First-principles data

At the r2SCAN+rVV10 level, a-Sb–Se (15 at.% Sb and 85 at.% Se) (remark: a learned potential made the glass) shows a harmonic specific heat at 500 K of 0.288 kJ/(kg K) and a harmonic specific heat at 600 K of 0.289 kJ/(kg K). According to MS1, ZnAl2ZrN4 (Pm, monoclinic) has an atomic volume of 12.1 Å^3/atom. At the DFT-r2SCAN level, the (100) surface of Mg3PdGa3 (C2/m) (ending in Mg over Ga) shows a direction-averaged surface stress (tensile positive) of 1.6 N/m. At the DFT-r2SCAN level, TlBO2 (P4_1, tetragonal) shows a ρ_calc of 6.35 g/cm3, an energy above the convex hull of competing phases of -7 meV/atom and a cohesive energy of the solid of 5.46 eV per atom. According to r2SCAN+rVV10, TlBiCu2Cl6 (R-3, rhombohedral) has a formation energy per atom of -0.94 eV per atom. At the DFT-HSE06 level, LaSm(BO3)2 (R-3, rhombohedral) shows a formation energy per atom of -3.17 eV per atom. According to r2SCAN+U shifted to the HSE06 gap, Sr2BiFeO5 (Cmc21) has a n (E ∥ a, λ = 589 nm) of 2.19, a refractive index n_b at 589 nm of 2.09 and a refractive index at 589 nm for light polarized along c of 2.14. At the DFT-PBEsol level, TiPdGe (Pnma, orthorhombic) (biaxially strained by -1.5% in the (100) plane) shows a R at 589 nm of 54.81 %, a 589 nm refractive index of 3.348, an extinction coefficient at 589 nm of 3.275, a 193 nm refractive index of 1.627 and an extinction coefficient at 193 nm of 2.046. At the DFT-r2SCAN level, Mg5GaAl2 (Cmcm) shows a CIE 1976 lightness of 95, a CIE a* of 0.00, a b* value of 0.00 and a CIELAB chroma of 0.00. According to r2SCAN with HSE06 band edges, a silicon-for-gallium substitution (Si_Ga) in Ga5P3Se3 (Pmm2, orthorhombic) (Wyckoff 1a (0, 0, 0), at the chemical potential limit that most favors the defect) (remark: further charges may be stable) has a defect formation enthalpy with the Fermi energy at midgap of 0.80 eV. According to DFT-r2SCAN, SrN (C2/m, monoclinic) has an elastic modulus c44 of 29.6 GPa, an elastic modulus c55 of 29.4 GPa, an elastic modulus c66 of 23.1 GPa, an elastic modulus c15 of 10.9 GPa, an elastic modulus c25 of -0.1 GPa and an elastic modulus c35 of 22.7 GPa. At the DFT-HSE06 level, Mg on Ga's site in Ga27As26N (P1) (site 1a at 0.7 0.38 0.38) shows a (-1/0) acceptor level above the valence band of 0.02 eV and a (-1/0) acceptor level below the conduction band of 1.04 eV. At the r2SCAN+rVV10 level, R-3m NaLuS2(10-14) on F-43m ThNiSn(110) shows a work of interfacial separation of 0.87 J/m2, a minimum interfacial distance of 2.88 Å and a dipole potential step across the interface of -0.28 eV. According to DFT-r2SCAN, the (10-10) surface of EuZnGe (P63/mmc) (ending in half a plane of Eu over ZnGe) has an E_vac − E_F of 2.28 eV. According to PET-OMAD-S (machine-learned potential), In4N2AsSb (Pmm2) (remark: without LO-TO splitting) has a highest optical phonon frequency at Γ of 422 cm^-1. At the r2SCAN+rVV10 shifted to the HSE06 gap level, AuRhF6 (C2/m) shows a direct-transition absorption onset at α = 10 × 10⁴ cm⁻¹ of 1.03 eV and an ideal solar cell efficiency η (thickness L = 0.5 μm, direct absorption) of 29.7 %. At the DFT-r2SCAN level, Ba2HfZrO6 (Fm-3m, cubic) shows an ε(0) of 44.6. At the DFT-r2SCAN level, the 119Sn Mössbauer spectrum of Sr4IrSn (C2/c, monoclinic) shows a Sn isomer shift δ (vs. CaSnO3 or SnO2) of 1.96 mm/s, a Mössbauer quadrupole splitting of tin of -1.14 mm/s, a V_zz at the Sn nucleus of 13.7 ×10²¹ V/m² and an electric field gradient asymmetry η at the tin nucleus of 0.18. According to DFT-r2SCAN, Pb2PdO6 (Pnnm, orthorhombic) has an energy above the convex hull of 4 meV/atom, a cohesive energy of the solid of 3.77 eV per atom, a ρ_calc of 8.31 g/cm3 and a heat of formation with spin-orbit effects included of -0.738 eV per atom. According to DFT-PBEsol, orthorhombic Ta3N5 (shear strain of +6.75% between the [001] and [010] directions) has an E_strained − E_unstrained of 22.12 meV/atom and a stress in shear of 8.177 GPa. Measurements on KNbO3 (Pm-3m) find a C44 of 90 GPa (cubic perovskite). At the r2SCAN+D3 level, cubic perovskite KNbO3 shows a C33 of 436 GPa, a C44 of 102 GPa and a C66 of 102 GPa. At the r2SCAN, from the Fermi surface level, ordered Ba0.5Sr0.5Ga2 (P6/mmm, hexagonal) shows a ⟨ω_p⟩ of 3.31 eV. According to DFT-HSE06, Nb on Li's site in LiNb3O8 (Cmcm) has a (+3/+4) transition level above the valence band of 2.87 eV and a (+3/+4) transition level below the conduction band of 1.28 eV. At the DFT-r2SCAN level, Yb2MoN4 (Fd-3m, cubic) shows a formation energy per atom of -1.01 eV per atom.